Computed values

Within PBEsol, B19 TiAu martensite (-1.5% uniaxial strain along [010]) is found to have a magnetization M of 0.25 μB/atom. tetragonal BaLaCu2O5 [P4/mmm, #123] was studied in r2SCAN, where its magnetization M equals 0.00 μB/atom. Within HSE06, tetragonal Mn4Pd3Ni [I4/mmm, #139] is found to have a magnetization M of 2.34 μB/atom. Within r2SCAN, monoclinic Rh4In3Al [P2/m, #10] is found to have a magnetization M of 0.00 μB/atom. hexagonal Mn3IrCu2Al3 [P-62m, #189] (at 12 GPa) was studied in r2SCAN, where its magnetization M equals 1.22 μB/atom. orthorhombic PtTiF7 [Ama2, #40] was studied in HSE06+D3, where its magnetization M equals 0.00 μB/atom. FeCu8 [I4/mmm] was studied in r2SCAN, where its magnetization M equals 0.00 μB/atom. Within LDA (VWN), orthorhombic FeNi7B4 [Cmm2, #35] is found to have a magnetization M of 0.14 μB/atom. Within r2SCAN, tetragonal ScTc2 [I4/mmm, #139] is found to have a magnetization M of 0.00 μB/atom. Within r2SCAN, ScHfCr4 [F222] is found to have a magnetization M of 0.00 μB/atom. Within r2SCAN, the L12-ordered CrPt3(111) surface (4.5 Å film) (remark: doubtful) is found to have a magnetization M of 0.82 μB/atom. monoclinic Mn3SiSe5 [P21, #4] was studied in r²SCAN+rVV10, where its magnetization M equals 0.00 μB/atom. Within r2SCAN, triclinic Y2Fe2GaGe2Si [P1, #1] is found to have a magnetization M of 0.63 μB/atom. Within r²SCAN+U, tetragonal CuMg6MnO8 [P4/mmm, #123] is found to have a magnetization M of 0.34 μB/atom. monoclinic Cs3TlFe2Cl8 [C2, #5] was studied in r²SCAN+U+rVV10, where its magnetization M equals 0.00 μB/atom. Within r²SCAN+D4, hexagonal AsP [P63mc, #186] is found to have a magnetization M of 0.00 μB/atom.